DFT results

compound & space group & method & result \\
\hline
In$_4$AlP$_3$Sb$_2$ & Imm2, #44 & PET-MAD-S 1.6 (machine-learned potential) & conventional cell volume 560.2 Å³; number of atoms in the cell 20 \\
VAlGe & Fdd2, #43 & r2SCAN+rVV10 & unit cell volume 345.4 Å³; number of formula units Z 8; volume per atom 14.39 Å³ \\
NbAs$_2$ & C2/m, #12 & r2SCAN & volume of the conventional unit cell (12 atoms) 218.3 Å³ \\
A15 Nb3Ge & Pm-3n & TM & unit-cell volume 134.5 Å³; number of formula units Z 2 \\
AgBiP$_2$S$_6$ & P$\bar{3}$1c, #163 & r2SCAN+rVV10 & volume of the conventional unit cell (Z = 2) 459.8 Å³; volume per atom 22.99 Å³ \\
ScHfTi2Sb2 & I4mm & r2SCAN & volume of the unit cell (12 atoms) 245.5 Å³ \\
GeSi$_2$O$_6$ & C222, #21 & SevenNet-l3i5 (machine-learned potential) & unit-cell volume (18 atoms) 267.8 Å³ \\
CoPd$_5$ & P$\bar{6}$2m, #189 & r2SCAN & unit cell volume 86.97 Å³; number of formula units Z 1; volume per atom 14.50 Å³ \\